| Crystal | Symmetry | Method | Result |
|---|---|---|---|
| copper(II) gallate | I4$_{1}$/amd | r2SCAN shifted to the HSE06 gap | refractive index at 589 nm (E ⊥ c) 2.10; index of refraction along c at a wavelength of 589 nm 2.07 |
| In$_{2}$GaNpCl$_{6}$ (indium gallium neptunium chloride) | R3 | r2SCAN+rVV10 shifted to the HSE06 gap | refractive index at 589 nm (E ⊥ c) 2.05; index of refraction along c at a wavelength of 589 nm 2.12 |
| C$_{3}$H$_{4}$Cl$_{2}$N$_{4}$O$_{4}$ | Cc | r2SCAN+rVV10 shifted to the HSE06 gap | index of refraction along c at a wavelength of 589 nm 1.73; n$_{b}$(589 nm) 1.79; refractive index at 589 nm normal to the bc plane 1.87 |
| Fr2CaBr4 | I4/mmm | r2SCAN+rVV10 shifted to the HSE06 gap | refractive index at 589 nm (E ⊥ c) 1.73; index of refraction along c at a wavelength of 589 nm 1.74 |
| BaSe$_{2}$S | P-42$_{1}$m | r2SCAN+rVV10 shifted to the HSE06 gap | refractive index at 589 nm (E ⊥ c) 2.90; index of refraction along c at a wavelength of 589 nm 2.62 |
| Ra$_{2}$AcBiO$_{6}$ (radium actinium bismuth oxide) | R-3 | r2SCAN shifted to the HSE06 gap | refractive index at 589 nm (E ⊥ c) 2.11; index of refraction along c at a wavelength of 589 nm 2.08 |
| Ba$_{2}$ZnAs$_{2}$ (barium zinc arsenide) | Cmc2$_{1}$ | r2SCAN+rVV10 shifted to the HSE06 gap | a-axis refractive index at 589 nm 3.51; n$_{b}$(589 nm) 3.58; index of refraction along c at a wavelength of 589 nm 3.51 |
| Ba$_{2}$NCl | R-3m | r2SCAN+rVV10 shifted to the HSE06 gap | refractive index at 589 nm (E ⊥ c) 2.35; index of refraction along c at a wavelength of 589 nm 2.33 |
| triclinic MnCaLi2Cl8 | P-1, No. 2 | r2SCAN+U+rVV10 shifted to the HSE06 gap | refractive index for 589 nm light polarised at an angle of 53° to the b-axis 2.08; principal refractive index at 589 nm (axis inclined 32° to c) 2.22; refractive index at 589 nm for light polarized almost perpendicular to the bc plane 2.29 |
| YSeI | Pmmn | r2SCAN+rVV10 shifted to the HSE06 gap | a-axis refractive index at 589 nm 2.44; n$_{b}$(589 nm) 2.45; index of refraction along c at a wavelength of 589 nm 2.32 |
| SiOF$_{2}$ | Pnna | r2SCAN+rVV10 shifted to the HSE06 gap | a-axis refractive index at 589 nm 1.34; n$_{b}$(589 nm) 1.35; index of refraction along c at a wavelength of 589 nm 1.34 |
| Na3GaAs2 | Ibam | r2SCAN+rVV10 shifted to the HSE06 gap | a-axis refractive index at 589 nm 3.46; n$_{b}$(589 nm) 3.47; index of refraction along c at a wavelength of 589 nm 3.59 |